DFT results

We ran r²SCAN+D3(BJ) on a sheet of Hf2S2SeTe in Pm (1 layer) and found that its cleavage energy is 0.3 J/m².
We ran rev-vdW-DF2 on an isolated sheet of yttrium monochloride in #166 (1L) and found that its cleavage energy is 0.2 J/m².
When a sheet of BiSbSeTe2 in C2/m (1 layer) is calculated with PET-MAD-S 1.6+D3(BJ) (machine-learned potential), the cleavage energy is 0.3 J/m².
We ran r²SCAN+D3(BJ) on a sheet of Ta3NbS8 in P-3m1 (3 layers) and found that its cleavage energy is 0.5 J/m².
We ran r²SCAN+D3(BJ) on a sheet of α-As2Te3 in C2/m (2 layers) and found that its cleavage energy is 0.4 J/m².
We ran PBE+D3(BJ) on an isolated sheet of 2H beta-gallium selenide (number of layers: 4) and found that its cleavage energy is 0.3 J/m².
When a sheet of Janus SnSSe in P3m1 (3 layers) is calculated with PET-OMAD-S+D3(BJ) (machine-learned potential), the cleavage energy is 0.6 J/m².
We ran PBE+D3(BJ) on an isolated sheet of Sb2SeTe2 in #166 (number of layers: 3) and found that its cleavage energy is 0.5 J/m².
When an isolated sheet of Ga3TlGe4Te4 in #8 (number of layers: 2) is calculated with PBE+D3(BJ) (remark: doubtful), the cleavage energy is 0.4 J/m².
We ran PET-OMAD-S+D3(BJ) (machine-learned potential) on a sheet of Ga2TeSe in P-3m1 (3 layers) and found that its cleavage energy is 0.5 J/m².
We ran PBE+D3(BJ) on an isolated sheet of ordered W0.5Mo0.5Te2 in #31 (number of layers: 2) and found that its cleavage energy is 0.6 J/m².
We ran rVV10 on an isolated sheet of BiSnSbSe4 in #160 (1L) and found that its cleavage energy is 0.4 J/m².
We ran PET-OMat-S+D3(BJ) (machine-learned potential) on an isolated sheet of ordered Hf0.75Zr0.25Se2 in #12 (1L) and found that its cleavage energy is 0.4 J/m².
We ran PBE+D3(BJ) on a sheet of W4Se7S in R3m (1 layer) and found that its cleavage energy is 0.6 J/m².
When a sheet of Pb3SnO4 in Pmm2 (2 layers) is calculated with rev-vdW-DF2, the cleavage energy is 0.4 J/m².
When an isolated sheet of ReSTe in #186 (1L) is calculated with PBE+D3(BJ), the cleavage energy is 0.7 J/m².